K$_3$ClBr$_2$ (P-3m1), at p = 0.5 GPa by HSE06+BSE → index of refraction n at a wavelength of 589 nm accounting for electron-hole attraction 1.779
MgGaBi (Pnma) by r2SCAN+rVV10 → reflectivity (450 nm) 60 %, reflectivity (550 nm) 65 %, reflectivity (633 nm) 67 %, reflectivity (650 nm) 68 %
Cd₂Hg₂SSeTe₂ (Amm2, #38) by SCAN (remark: doubtful: it includes the strain energy of another functional's geometry) → E$_f$ -0.36 eV atom⁻¹
Al$_{14}$ZnAg (Amm2) by DFT-r2SCAN (remark: metallic, and in good metals electrons carry most of the heat) → Pugh ratio (K/G) 2.63, speed of longitudinal sound waves 6.22 km/s, shear sound velocity 3.12 km/s, mean acoustic wave velocity 3.50 km/s, T$_{Debye}$ 414 K, κ$_{min}$ 1.1 W m-1 K-1
C$_4$H$_5$N$_2$SCl (Cmcm) by r2SCAN+rVV10 → conduction-band effective mass 5.60 m_e
tetragonal BaTb$_2$PdO$_5$ (P4/mbm, No. 127) by DFT-r2SCAN (remark: without LO-TO splitting) → highest-frequency Γ mode without LO–TO splitting 712 cm-1
NbLi$_5$O$_5$ (C2/c), negative charge carriers (e⁻) by HSE06 + SOC → S (300 K, doping 1e+18 cm⁻³) -479 μV/K, S (300 K, doping 1e+19 cm⁻³) -284 μV/K, S (300 K, doping 1e+20 cm⁻³) -113 μV/K, S (300 K, doping 1e+21 cm⁻³) -45 μV/K
VCrRbI$_6$ (P312) by r2SCAN+U+rVV10 → net magnetic moment μ 0.67 μB per atom
V$_2$Pb$_3$SrO$_8$ (Amm2) by DFT-r2SCAN → average volume per atom 13.4 Å^3/atom
Zn$_2$Ag$_4$La$_3$ (C2/m) by DFT-r2SCAN → V$_{zz}$ at the Zn nucleus 8.65 ×10²¹ V/m², electric field gradient asymmetry η at the zinc nucleus 0.00, magnitude of e²qQ/h at the Zn site 25.5 MHz, highest zero-field quadrupole resonance frequency of the Zn nuclei 7.66 MHz
MgCdHg2S4 (P3m1), on the lattice of MgCdHg2Se4 by DFT-r2SCAN → calculated lowest direct bandgap 0.496 eV
KPO$_3$NH$_3$ (P2$_1$/c), absolute temperature 300 K by DFT-r2SCAN → lattice contribution to the thermal diffusivity 0.90 mm²/s, constant-volume volumetric heat capacity ρc_v 1.78 MJ/(m³ K)